{"formula": "BiGaO3", "sg": "Pcca", "xc": "r2SCAN", "volume of the conventional unit cell (20 atoms) [Å³]": 278.4}
{"formula": "Y4SbTeSe2", "sg": "P2/m", "xc": "r2SCAN+rVV10", "volume of the conventional unit cell (Z = 1) [Å³]": 210.9, "volume per atom [Å³]": 26.36}
{"formula": "PbCsBr2Cl", "sg": "P4/mmm, #123", "xc": "PBEsol", "volume of the conventional unit cell (Z = 1) [Å³]": 194.3}
{"formula": "SnGeO4", "sg": "Cmmm, #65", "xc": "r2SCAN", "volume of the conventional unit cell [Å³]": 128.4, "number of formula units Z": 2}
{"formula": "CoBi2Te5", "sg": "P-3, #147", "xc": "r2SCAN+rVV10", "volume of the conventional unit cell (Z = 4) [Å³]": 1008, "volume per atom [Å³]": 31.51}
{"formula": "PtTa", "sg": "P4/mmm, #123", "xc": "PBEsol", "volume of the conventional unit cell [Å³]": 31.75, "number of formula units Z": 1}
{"formula": "Cs2Ag2SeTe", "sg": "P-6m2", "xc": "r2SCAN", "volume of the conventional unit cell [Å³]": 211.4, "number of formula units Z": 1}
{"formula": "K3RbSeS4", "sg": "R3m", "xc": "vdW-DF-cx", "volume of the conventional unit cell (hexagonal axes) [Å³]": 844.6, "number of formula units Z": 3, "volume per atom [Å³]": 31.28}
{"formula": "ferroelectric LiNbO3", "sg": "R3c", "xc": "PBEsol", "volume of the conventional unit cell (hexagonal axes) [Å³]": 315.2, "number of formula units Z": 6}
{"formula": "NbCu", "sg": "P-6m2", "xc": "LDA", "volume of the conventional unit cell [Å³]": 28.82, "number of formula units Z": 1}
{"formula": "Rh3YSi2", "sg": "P6/mmm, #191", "xc": "r2SCAN", "volume of the conventional unit cell (Z = 1) [Å³]": 95.16, "volume per atom [Å³]": 15.86}
{"formula": "RuCoAl2", "sg": "P21", "xc": "MACE-MPA-0 (machine-learned potential)", "volume of the conventional unit cell [Å³]": 105.3, "number of formula units Z": 2}
{"formula": "GaInTe", "sg": "Imma, #74", "xc": "HSE06", "volume of the conventional unit cell [Å³]": 347.6, "number of formula units Z": 4, "volume per atom [Å³]": 28.97}
{"formula": "BaAlSi", "sg": "P213", "xc": "r2SCAN", "volume of the conventional unit cell (Z = 4) [Å³]": 336.8}
{"formula": "Sn2SeBrCl", "sg": "P2/c, #13", "xc": "r2SCAN+rVV10", "volume of the conventional unit cell (10 atoms) [Å³]": 314.9}
{"formula": "FeCo4Ni8", "sg": "C2/m", "xc": "MEAM (force field)", "volume of the conventional unit cell [Å³]": 288.3, "number of atoms in the cell": 26}